r2SCAN predicts that LiSrCo₄P₄ (P4/mmm, No. 123) has a cell volume of 143.3 Å³ and a number of formula units Z of 1.

r2SCAN predicts that Nb10C7 (C2/m) has a cell volume (Z = 2) of 442.3 Å³.

r2SCAN gives cesium tetratellurite (R3m, No. 160) a cell volume (hexagonal axes) of 919.8 Å³, a number of atoms in the cell of 45 and a volume per atom of 20.44 Å³.

r2SCAN predicts that ScRuMoO₆ (P4₂nm, No. 102) has a cell volume of 202.9 Å³ and a number of atoms in the cell of 18.

PET-OMat-S (machine-learned potential) predicts that ScGaO₃ (P6₃/mmc, No. 194) has a cell volume (Z = 2) of 113.9 Å³.

LDA predicts that rock-salt TiC (Fm-3m) has a cell volume of 77.36 Å³ and a number of atoms in the cell of 8.

r2SCAN gives Eu₃BeO₅ (Pnma, No. 62) a cell volume of 439.2 Å³ and a number of formula units Z of 4.

r2SCAN predicts that Cu₂MnSe₄ (Imma, No. 74) has a cell volume (28 atoms) of 552.7 Å³.

r2SCAN gives Fe₃Se₂S (Pmmn, No. 59) a cell volume (12 atoms) of 257.5 Å³.

r2SCAN predicts that TaNi₄Zn₅ (P4/mmm, No. 123) has a cell volume of 124.0 Å³ and a number of atoms in the cell of 10.

r2SCAN predicts that La₂Hf₂O₅Se₂ (I4/mmm, No. 139) has a cell volume (Z = 2) of 405.8 Å³.

r²SCAN+U gives MgMn5O8 (I-4m2) a cell volume of 311.6 Å³ and a number of atoms in the cell of 28.

MACE-MPA-0 (machine-learned potential) gives SnGe₂Si₃N₈ (Pm, No. 6) a cell volume of 170.2 Å³ and a number of atoms in the cell of 14.

BLYP gives SrCo₄P₃ (P4/mmm, No. 123) a cell volume (8 atoms) of 123.3 Å³.

PET-OMat-S (machine-learned potential) gives Na₂CoFeF₆ (C2/m, No. 12) a cell volume (Z = 2) of 243.5 Å³.

PET-OMAD-S (machine-learned potential) gives InLaAg₂ (Fm-3m, No. 225) a cell volume of 365.0 Å³ and a number of atoms in the cell of 16.

r2SCAN gives Ca₄NiAu₇ (Pm, No. 6) a cell volume of 259.9 Å³ and a number of formula units Z of 1.

r2SCAN predicts that Y₂Au₂Zn₃ (C2/m, No. 12) has a cell volume (14 atoms) of 273.6 Å³.

HSE06 predicts that L12 YPd3 (Pm-3m) has a cell volume of 68.75 Å³, a number of atoms in the cell of 4 and a volume per atom of 17.19 Å³.

r²SCAN+SOC gives Mg2PdPtH8 (C2/m) a cell volume of 222.6 Å³ and a number of formula units Z of 2.

HSE06 predicts that Cs₄Ag₂TaNbSe₈ (F222, No. 22) has a cell volume of 2375 Å³ and a number of formula units Z of 4.

r2SCAN gives tin monocarbide (P-4m2, No. 115) a cell volume of 143.0 Å³, a number of atoms in the cell of 8 and a volume per atom of 17.87 Å³.

PET-OMAD-S (machine-learned potential) predicts that TiWAlC (P-6m2, No. 187) has a cell volume (8 atoms) of 105.3 Å³ and a volume per atom of 13.17 Å³.

PBEsol predicts that AgInSe2 (R-3m) has a cell volume (hexagonal axes) of 260.5 Å³ and a number of atoms in the cell of 12.

r2SCAN predicts that Mg₃IO₆ (R-3, No. 148) has a cell volume (hexagonal axes, Z = 6) of 699.0 Å³ and a volume per atom of 11.65 Å³.

PBEsol gives LiVNi₂Sb₂ (R3m, No. 160) a cell volume (hexagonal axes) of 290.2 Å³, a number of formula units Z of 3 and a volume per atom of 16.12 Å³.

PBE predicts that Ge₃SiO₈ (Immm, No. 71) has a cell volume of 447.0 Å³ and a number of formula units Z of 4.

PBEsol predicts that wurtzite indium(III) nitride has a cell volume of 61.99 Å³ and a number of atoms in the cell of 4.

LAK predicts that cubic monostrontium ruthenate (Pm-3m, No. 221) (remark: doubtful) has a cell volume (Z = 1) of 63.66 Å³ and a volume per atom of 12.73 Å³.

HSE06 predicts that Mg₄LaIn₃ (P4/mmm, No. 123) has a cell volume (Z = 1) of 211.5 Å³.

r2SCAN predicts that RbTa(PO₄)₂ (R-3, No. 148) has a cell volume (hexagonal axes, Z = 3) of 558.7 Å³.

HSE06 gives WMo₄Al (P-1, No. 2) a cell volume (6 atoms) of 91.95 Å³.